Q: What does r2SCAN give for Pt₃Ge₂ (space group Pnma, orthorhombic) (temp. 300 K)?
A: The phonon frequency below which 50% of the heat is carried is 38 1/cm and the phonon frequency below which 90% of the heat is carried is 94 1/cm.

Task: estimate the r2SCAN+rVV10 with HSE06 band edges result for ZrMo₂(110) on CsH(110) (remark: this method failed a lab check: a barrier's change between two metals on one substrate).
Answer: electron barrier height 0.46 eV and hole barrier height 2.76 eV